formula; space group; case; theory; result
monoclinic Rb₂USb₂Se₆; C2/m; -; r2SCAN+rVV10; "quadrupole coupling size (Sb) 43.1 MHz; highest NQR line (Sb) 12.7 MHz"
In3AsTe3; Cm; -; r2SCAN+rVV10; net magnetic moment 0.00 μB/atom
trigonal Ta₃Co₈Al; P3m1; -; DFT (r2SCAN); "magnetisation 0.97 T; spin polarisation at Fermi level -34 %"
tetragonal SiS₂; I4̄; temperature: 300; DFT (r2SCAN); "lattice thermal conductivity in its best direction at 300 K by the Boltzmann equation in r2SCAN 3.43 W/(m K); mean lattice thermal conductivity with one isotope of each element at 300 K by the Boltzmann equation in r2SCAN 1.76 W/(m K); share of the heat-carrying phonons' scattering that is by four-phonon collisions at 300 K by the Boltzmann equation in r2SCAN 21.9 %; free path beyond which half of the heat is carried at 300 K by the Boltzmann equation in r2SCAN 8.6 nm; lattice thermal conductivity along a at 300 K by the Boltzmann equation in r2SCAN 0.89 W/(m K); lattice thermal conductivity along b at 300 K by the Boltzmann equation in r2SCAN 0.89 W/(m K)"